Formula & Space group & System & Functional & Remark & Result \\
\hline
CaMgGe & No. 189 & holes & HSE06 + spin-orbit coupling & - & absolute Seebeck coefficient S(T = 900 K) at doping level N = 1e+18 cm⁻³ -80 uV/K; absolute Seebeck coefficient S(T = 900 K) at doping level N = 1e+19 cm⁻³ 164 uV/K; absolute Seebeck coefficient S(T = 900 K) at doping level N = 1e+20 cm⁻³ 200 uV/K; absolute Seebeck coefficient S(T = 900 K) at doping level N = 1e+21 cm⁻³ 98 uV/K \\
Dion–Jacobson CsNdTa2O7 & No. 123 & holes & r2SCAN + spin-orbit coupling & - & absolute Seebeck coefficient S(T = 900 K) at doping level N = 1e+18 cm⁻³ 810 uV/K; absolute Seebeck coefficient S(T = 900 K) at doping level N = 1e+19 cm⁻³ 612 uV/K; absolute Seebeck coefficient S(T = 900 K) at doping level N = 1e+20 cm⁻³ 414 uV/K; absolute Seebeck coefficient S(T = 900 K) at doping level N = 1e+21 cm⁻³ 220 uV/K \\
Ba2AgCuS2F2 & P-4m2 & electrons & r2SCAN + spin-orbit coupling & - & absolute Seebeck coefficient S(T = 900 K) at doping level N = 1e+18 cm⁻³ -527 uV/K; absolute Seebeck coefficient S(T = 900 K) at doping level N = 1e+19 cm⁻³ -331 uV/K; absolute Seebeck coefficient S(T = 900 K) at doping level N = 1e+20 cm⁻³ -152 uV/K \\
stannite Cu2ZnSiTe4 & - & conduction-band electrons & r2SCAN + spin-orbit coupling & The undoped crystal's own electrons and holes change the coefficient by 10 μV/K or more up to 10¹⁸ per cm³ at 600 K and up to 10¹⁹ at 900 K, and the second set's often at heavier doping and lower temperature too. Those values hang on the gap, and on giving electrons and holes the same relaxation time. r2SCAN usually makes a gap too narrow. HSE06 gives these bands a gap of 0.84 eV & absolute Seebeck coefficient S(T = 900 K) at doping level N = 1e+18 cm⁻³ -111 uV/K; absolute Seebeck coefficient S(T = 900 K) at doping level N = 1e+19 cm⁻³ -246 uV/K; absolute Seebeck coefficient S(T = 900 K) at doping level N = 1e+20 cm⁻³ -169 uV/K; absolute Seebeck coefficient S(T = 900 K) at doping level N = 1e+21 cm⁻³ -78 uV/K \\
NaGaCr2O8 & No. 12 & conduction-band electrons & HSE06 + spin-orbit coupling & - & absolute Seebeck coefficient S(T = 900 K) at doping level N = 1e+18 cm⁻³ -796 uV/K; absolute Seebeck coefficient S(T = 900 K) at doping level N = 1e+19 cm⁻³ -598 uV/K; absolute Seebeck coefficient S(T = 900 K) at doping level N = 1e+20 cm⁻³ -400 uV/K; absolute Seebeck coefficient S(T = 900 K) at doping level N = 1e+21 cm⁻³ -203 uV/K \\
KLi6BiO6 & R-3m & holes & r2SCAN + spin-orbit coupling & - & absolute Seebeck coefficient S(T = 900 K) at doping level N = 1e+18 cm⁻³ 841 uV/K; absolute Seebeck coefficient S(T = 900 K) at doping level N = 1e+19 cm⁻³ 643 uV/K; absolute Seebeck coefficient S(T = 900 K) at doping level N = 1e+20 cm⁻³ 444 uV/K; absolute Seebeck coefficient S(T = 900 K) at doping level N = 1e+21 cm⁻³ 246 uV/K \\
CaSb2Te4 & R-3m & holes & HSE06 + spin-orbit coupling & - & absolute Seebeck coefficient S(T = 900 K) at doping level N = 1e+19 cm⁻³ 334 uV/K; absolute Seebeck coefficient S(T = 900 K) at doping level N = 1e+20 cm⁻³ 178 uV/K; absolute Seebeck coefficient S(T = 900 K) at doping level N = 1e+21 cm⁻³ 88 uV/K \\
ordered Hg0.25Cd0.75Te & No. 121 & conduction-band electrons & HSE06 + spin-orbit coupling & - & absolute Seebeck coefficient S(T = 900 K) at doping level N = 1e+18 cm⁻³ -320 uV/K; absolute Seebeck coefficient S(T = 900 K) at doping level N = 1e+19 cm⁻³ -149 uV/K \\